1. In$_{7}$NP$_{6}$ (No. 160): SevenNet-l3i5 (machine-learned potential) (remark: without LO-TO splitting) top zone-centre optical mode 464 cm-1
2. CsRbLi2I4 (Imm2), +1% biaxial strain in the (100) plane: r²SCAN (remark: without LO-TO splitting) top zone-centre optical mode 318 cm-1
3. Ag4Zn2InGa (Cmmm): PET-MAD-S 1.6 (machine-learned potential) (remark: without LO-TO splitting) top zone-centre optical mode 168 cm-1
4. arsenopyrite-type FeAsTe, -3% uniaxial strain along [010], other dimensions held: GGA-PBEsol (remark: without LO-TO splitting) top zone-centre optical mode 352 cm-1
5. Ba-Cu-Al compound BaCuAl$_{2}$ (No. 166): PET-OMat-S (machine-learned potential) (remark: without LO-TO splitting) top zone-centre optical mode 320 cm-1
6. LiZnSb (F-43m): r²SCAN (remark: without LO-TO splitting) top zone-centre optical mode 291 cm-1
7. GaCs$_{2}$H$_{4}$F (No. 123): GGA-PBEsol (remark: without LO-TO splitting) top zone-centre optical mode 1491 cm-1
8. Nb$_{6}$CN$_{5}$ (No. 155): GGA-PBEsol (remark: without LO-TO splitting) top zone-centre optical mode 673 cm-1
9. Sr$_{2}$ZrMnO$_{6}$ (strontium zirconium manganese oxide) (No. 225): GGA-PBEsol (remark: not the ground state; without LO-TO splitting) top zone-centre optical mode 825 cm-1
10. SrPb$_{5}$Te$_{6}$ (strontium lead telluride) (No. 12), +4.5% biaxial strain in the (010) plane, other dimensions held: r²SCAN (remark: without LO-TO splitting) top zone-centre optical mode 104 cm-1
11. Ag-Rh-Pt-Al compound AgRhPt$_{2}$Al$_{4}$ (No. 99): GGA-PBEsol (remark: without LO-TO splitting) top zone-centre optical mode 363 cm-1
12. CuZnRhO$_{4}$ (copper zinc rhodium oxide) (No. 74): r²SCAN (remark: without LO-TO splitting) top zone-centre optical mode 637 cm-1